First-principles data

Task: estimate the r2SCAN result for hexagonal ReMoB4 in P-6m2.
Answer: volume of the unit cell 55.68 Å³ and number of formula units Z 1

Task: estimate the r2SCAN result for trigonal Li2GeI4 in P-3m1.
Answer: volume of the unit cell 246.8 Å³ and number of atoms in the cell 7

Task: estimate the SevenNet-0 (machine-learned potential) result for rhombohedral AlInO3 in R-3.
Answer: volume of the unit cell (hexagonal axes, 30 atoms) 326.5 Å³ and volume per atom 10.88 Å³

Q: What does PBEsol give for orthorhombic TiSi3O8 in Cmmm?
A: The volume of the unit cell is 203.6 Å³, the number of atoms in the cell is 24 and the volume per atom is 8.483 Å³.

Task: estimate the r2SCAN result for SrPdIn2 in Cmcm.
Answer: volume of the unit cell 395.0 Å³, number of atoms in the cell 16 and volume per atom 24.69 Å³

Task: estimate the rev-vdW-DF2 result for rhombohedral GeSb2S2Te2 in R3m.
Answer: volume of the unit cell (hexagonal axes) 551.7 Å³ and number of formula units Z 3

Task: estimate the r2SCAN result for tetragonal ZrBe2F8 in I-4m2.
Answer: volume of the unit cell (22 atoms) 246.6 Å³

Q: What does r2SCAN+D3(BJ) give for cubic gold monosulfide in Fm-3m?
A: The volume of the unit cell (8 atoms) is 140.6 Å³.